DFT results

SrLaCuAlO5 in Pbcm | r2SCAN shifted to the HSE06 gap | static refractive index n(0): 2.01 | clamped-ion dielectric permittivity ε(∞): 4.03 | index of refraction n for 589 nm light: 2.10 | zero-frequency electronic birefringence Δn(0): 0.289 | birefringence at a wavelength of 589 nm: 0.388 | νd: 13
Cs5O2PdSe in P4/mmm, No. 123 | r2SCAN+rVV10 | magnetic moment: 0.1 μB per atom
CrCs2I6Li in P-3m1, No. 164 | r2SCAN+U+rVV10 | me* (DOS): 5.0 m0 | 300 K effective density of conduction-band states NC: 2.8e+20 cm⁻³ | separation between the lowest conduction band and the next one of the same spin: 0.13 eV | effective mass (holes): 1.0 m0 | density of states effective mass of holes: 0.98 m0 | valence band effective density of states Nv at room temperature: 2.4e+19 cm⁻³
OPtSc3 in Pm-3m, No. 221 | LDA | Hill-averaged Poisson ratio: 0.348 | polycrystalline longitudinal sound velocity: 5.364 km s⁻¹ | transverse acoustic velocity vT in polycrystalline form: 2.593 km s⁻¹ | θD from the mean sound velocity: 350.4 K
AgBa4O12Zr3 in Im-3m, No. 229 | r²SCAN | average volume of silver atoms by Bader partitioning: 11.7 Å3 | average volume of barium atoms by Bader partitioning: 22.4 Å3 | average volume of zirconium atoms by Bader partitioning: 9.8 Å3 | average volume of oxygen atoms by Bader partitioning: 13.5 Å3
AsB2Fe5 in I4/mcm, No. 140 | r²SCAN | DOS at the Fermi level: 0.43 per eV per atom
IrPt2S6 in C2/m, No. 12 | r2SCAN+rVV10 | E_exf per unit area: 26.0 meV/Å^2 | E_exfoliation: 94 meV/atom | exfoliation energy for a more favorable stacking order: 35.9 meV/Å^2 | N(EF) of the monolayer: 0.50 per eV per atom | monolayer work function: 6.30 eV
H2O5S in Pbca, No. 61 | r2SCAN+rVV10 | b-axis hole effective mass: 3.6 m0 | mh* along a: 6.6 m0 | effective hole mass along the crystallographic c axis: 8.7 m0
pyrochlore Sc2Si2O7 in Fd-3m, interstitial F | r2SCAN, against HSE06's band edges | donor ionization energy: 3.99 eV | deepest defect level measured from the nearest band edge: 1.68 eV | acceptor energy level EA measured from the top of the valence band: 1.68 eV
K4MgCdSn2 in P-6m2 | r²SCAN | interband contribution to ε2 at 3 eV: 9.1 | interband contribution to ε2 at 5 eV: 2.5
Al2Cu3GaSe6 in C2, No. 5, selenium vacancy (V(Se)), Wyckoff position 4c at (0.08, 0.12, 0.17), growth conditions giving the defect its lowest formation energy | r2SCAN with HSE06 band edges | defect formation enthalpy with the Fermi energy at midgap: 2.20 eV
In2LaZr in P4/mmm, No. 123 | r²SCAN | real part ε1 of the complex permittivity for 633 nm light: -0.80 | absorptive part ε2 of the complex permittivity for 633 nm light: 22
Cl6Cs2PbZn in Fm-3m, No. 225 | r2SCAN+rVV10 | ΔE(VB1–VB2): 0.93 eV
B4C3Rh4Y3 in I4/mmm, No. 139 | r²SCAN | plasma energy ħω_p: 4.63 eV | rms Fermi velocity ⟨v_F²⟩^(1/2): 5.73 ×10⁵ m/s | resistivity–mean free path product (ρλ): 13.8 ×10⁻¹⁶ Ω m² | ωp,min: 3.24 eV | max. plasma freq.: 5.19 eV | ρ0λ along the best axis: 11.1 ×10⁻¹⁶ Ω m²
Mo4TaZr in F-43m, No. 216 | MS2 | electronic density of states near the Fermi level (within about 0.2 eV): 0.624 states/eV per atom
Na3CeF8 in Pm-3m | HSE | computed bandgap Eg for a single spin orientation: 5.15 eV
Hf3Co4Si4 in Immm | r²SCAN | EFG tensor eigenvalue Vzz for Co: -4.43 ×10²¹ V/m² | electric field gradient asymmetry η at the cobalt nucleus: 0.43 | Co NQCC (absolute value): 45.0 MHz | maximum cobalt nuclear quadrupole resonance (NQR) frequency: 9.46 MHz
CaGe2N2Sr2 in P21/m, No. 11 | r²SCAN | orbital-resolved DOS at EF for Sr 4d (eV⁻¹ per Sr atom): 0.14 | orbital-resolved DOS at EF for Ca 3d (eV⁻¹ per Ca atom): 0.059 | orbital-resolved DOS at EF for Ge 4s (eV⁻¹ per Ge atom): 0.009 | orbital-resolved DOS at EF for Ge 4p (eV⁻¹ per Ge atom): 0.22 | orbital-resolved DOS at EF for N 2p (eV⁻¹ per N atom): 0.084
LiO8W2Y in P2/c, No. 13, temperature: 300 K | r²SCAN | cubic-to-harmonic force ratio in percent at classical thermal displacements: 15 | four-phonon percentage of the total scattering rate of heat-carrying phonons: 10 | tunnelling contribution as a percentage of thermal conductivity: 24
Re2TaTi(12-38) surface in R-3m, No. 166 | r²SCAN | γ_surf: 3.5 J/m²
AuBrSe in Pnma, No. 62 | r2SCAN+rVV10 | rate of change of the band gap with pressure: -59.9 meV/GPa | computed V(dE_g/dV): 1.79 eV | computed direct band gap deformation potential ∂Eg,dir/∂ln V: -0.42 eV | bulk modulus of elasticity: 29.9 GPa
Ru8Te19Zn3 in Cmc21, No. 36 | Meep, on r2SCAN+rVV10 with the gap of HSE06 | polarization extinction ratio (PER) of the wire grid at 365 nm: 52.9 dB | pass-axis transmittance of the wire grid at 365 nm: 56 %
AgCd2Y3 in P-3m1, No. 164 | r²SCAN | cell volume per atom: 25 Å3/atom
Ga2Mg5Sn in I4/mcm, No. 140 | r²SCAN | average volume of magnesium atoms by Bader partitioning: 8.2 Å3 | average volume of gallium atoms by Bader partitioning: 37.5 Å3 | average volume of tin atoms by Bader partitioning: 55.1 Å3
CrMg2N4SZn2 in C2, No. 5 | r²SCAN | enthalpy of formation: -0.6 eV atom⁻¹
La2NiTiO6 in P21/c, at 600 K | r2SCAN+U | lattice thermal conductivity κL: 2.3 W m⁻¹ K⁻¹ | monoisotopic lattice thermal conductivity: 2.3 W m⁻¹ K⁻¹ | lattice thermal conductivity at a grain size of 100 nm: 1.9 W m⁻¹ K⁻¹ | lattice contribution to the thermal diffusivity: 0.73 mm²/s | isochoric volumetric heat capacity: 3.20 MJ/(m³ K) | heat-capacity-weighted mean anharmonic linewidth relative to frequency (%): 6.4
SrAu2 in I41/amd | r²SCAN | optical absorption per unit volume of a small spherical particle in water between 400 and 700 nm: 22 μm²/μm³ | optical absorption per unit volume of a small spherical particle in water between 700 and 1350 nm: 9.4 μm²/μm³
BaCu2P4 in I4/mmm, No. 139 | rMS-RPBEl | enthalpy of formation: -0.4 eV atom⁻¹
GaO3PS in P1, No. 1, p-type conduction | r2SCAN+SOC | (PF/τ)_max (300 K): 10 ×10¹⁰ W/(m K² s) | (PF/τ)_max (600 K): 13 ×10¹⁰ W/(m K² s) | (PF/τ)_max (900 K): 11 ×10¹⁰ W/(m K² s)
B4HfMn in Cmmm, No. 65 | r²SCAN | DOS(EF) (with SOC): 0.24 per eV per atom | cohesive energy Ec including the spin-orbit interaction: 6.34 eV atom⁻¹
C8H6AgN3 in P21/c | r2SCAN+rVV10 | shear modulus: 8.2 GPa | modulus of elasticity in tension: 21.7 GPa | Poisson ratio: 0.32 | D_calc: 2.33 g/cm3 | bulk modulus of elasticity: 15.3 GPa | elastic anisotropy index Aᵁ: 16
Cs2Se4Si in C2/m, No. 12 | HSEsol | computed minimum direct band gap: 2.94 eV | computed band gap with SOC: 2.89 eV | D_calc: 4.14 g/cm3 | formation energy ΔEcp relative to the most competing phases: -24 meV/atom